Calculated properties

Fe2CuSr3O9 (P-3m1) was studied in r²SCAN+U, where its logarithmic volume derivative of the magnetic moment equals 0.57 and its bulk modulus −V(∂P/∂V) equals 153 GPa.

Within HSE, the In2PtSc (001) surface (Cmcm) (15.1 Å thick) (remark: doubtful: it includes the strain energy of another functional's geometry) is found to have a surface energy per unit area of 1.29 J/m2.

Ga3NiSr2Ge4 (P-4m2) was studied in r²SCAN, where its absorption cross section per unit volume of a small sphere in water from 400 to 700 nm equals 15 μm²/μm³ and its absorption cross section per unit volume of a small sphere in water from 700 to 1350 nm equals 4.3 μm²/μm³.

RhLa2Ba (R-3m) was studied in r²SCAN, where its abs(CQ) for La equals 15.7 MHz and its highest nuclear quadrupole resonance frequency of lanthanum equals 3.37 MHz.

Within r²SCAN, Mn2Au3 (C2/m) is found to have an unscreened plasma frequency of 4.83 eV, a vF,rms of 7.12 ×10⁵ m/s, a figure of merit ρ0λ of 15.7 ×10⁻¹⁶ Ω m², a minimum plasma energy ħω_p of 4.70 eV, a maximum plasma frequency of 5.02 eV and a resistivity × MFP along the best axis of 14.5 ×10⁻¹⁶ Ω m².

Within PBEsol+DMFT at 600 K with a fixed double counting, paramagnetic, Cu4TeSe5 (Pmmn) is found to have a gap in the paramagnetic DMFT spectral function of 0.0 eV and a m*/m_band (DMFT) of 1.00.

Within r²SCAN, Pd8HfMg2 (C2/m) is found to have an atomic volume of 15.6 Å^3/atom.

Zn3HgCdSe5 (Imm2) was studied in Stillinger-Weber (force field), where its Hill shear modulus equals 26.11 GPa, its E_Hill equals 68.39 GPa, its Poisson's ratio from the Hill-averaged bulk and shear moduli equals 0.310, its aggregate compressional wave velocity VP equals 3.950 km s⁻¹, its shear sound speed (polycrystalline) equals 2.074 km s⁻¹ and its Debye temperature from elastic wave velocities equals 237.0 K.

Within SevenNet-0 (machine-learned potential), GdPd2Si (Pnma) is found to have a lowest zone-center optical phonon frequency (negative if imaginary) of 38.18 1/cm.

Within r²SCAN, a neutral Ba vacancy (next to 3 Ag and 4 Cu) in CuAg3Ba4 (Pmm2) (supercell of 32 atoms) is found to have a density of states within about 0.4 eV of the Fermi energy of 0.707 states/eV per atom.

Cr3H9S2O15 (P1) was studied in r²SCAN+U+rVV10, where its average net Bader charge per Cr atom equals 1.96 e, its average net Bader charge per H atom equals 0.64 e, its average net Bader charge per S atom equals 4.09 e and its average net Bader charge per O atom equals -1.32 e.

Within HSE, Co5PdS8 (F-43m) is found to have a calculated energy gap for one spin direction of 1.48 eV.

Within r²SCAN+rVV10, PdCsCl3 (Pm-3m) is found to have a density of states effective mass for electrons of 1.6 m_0, a Nc at 300 K of 5.2e+19 cm^-3, an energy distance to the next-lowest conduction band with the same spin orientation of 1.68 eV, a hole effective mass of 0.30 m_0, a hole density-of-states effective mass of 3.7 m_0 and an effective DOS Nv (T = 300 K) of 1.8e+20 cm^-3.

CuLiSbO4 (Imma) was studied in r²SCAN, where its ΔE_hull equals 41 meV/atom, its cohesive energy (E_coh) equals 4.27 eV/atom, its D_calc equals 5.34 g/cc and its heat of formation with spin-orbit effects included equals -1.497 eV/atom.

SrO2 (C2/c) (+1.5% shear strain between [010] and [001]) was studied in HSE, where its mean distance to the closest neighbouring atom equals 1.832 Å, its min. O–1NN distance equals 1.477 Å and its first-shell O bond distance (max.) equals 1.478 Å.

Conduction electrons in RhNb3P6O24 (R3) was studied in r²SCAN + spin-orbit coupling (remark: The electrons are so heavy that they may hop rather than move in bands, which the calculation assumes), where its largest ratio of power factor to scattering time at 300 K equals 5.4 ×10¹⁰ W/(m K² s), its largest ratio of power factor to scattering time at 600 K equals 5.2 ×10¹⁰ W/(m K² s) and its largest ratio of power factor to scattering time at 900 K equals 4.9 ×10¹⁰ W/(m K² s).

Within HSE, (C4H4N2)(C2I2F4) (P-1) is found to have a calculated minimum direct energy gap of 4.58 eV, a bandgap calculated with spin–orbit coupling (SOC) of 4.30 eV and a calculated minimum direct band gap with spin-orbit coupling of 4.40 eV.

Within r²SCAN, Sn4Ag4Dy3 (Immm) is found to have an unscreened plasma frequency of 2.96 eV, a vF,rms of 6.21 ×10⁵ m/s, a figure of merit ρ0λ of 37.7 ×10⁻¹⁶ Ω m², a minimum plasma energy ħω_p of 2.15 eV, a maximum plasma frequency of 3.68 eV and a resistivity × MFP along the best axis of 27.0 ×10⁻¹⁶ Ω m².

Pd5La2Sb3 (Cmc2_1) was studied in r²SCAN, where its maximum ρλ over the transport axes equals 78.2 ×10⁻¹⁶ Ω m².

Within r²SCAN, YLaO3 (P-3m1) (-1% [0001] uniaxial strain) is found to have an atomic volume of 14.9 Å^3/atom.

Within r²SCAN, Ir4As4Se3S (R3) is found to have a hole eff. mass (directional harmonic avg.) of 0.473 m_0.

Within r²SCAN, Al3Mg9Ba2 (C2/c) is found to have a maximum ρλ over the transport axes of 43.6 ×10⁻¹⁶ Ω m².

Ca3TeO6 (R-3) was studied in r²SCAN+rVV10, where its formation energy per atom equals -2.68 eV/atom.

Within r²SCAN, BaPd2As2 (P21/m) is found to have an average atomic basin volume of barium from Bader analysis of 24.3 Å3, an average atomic basin volume of palladium from Bader analysis of 19.7 Å3 and an average atomic basin volume of arsenic from Bader analysis of 21.1 Å3.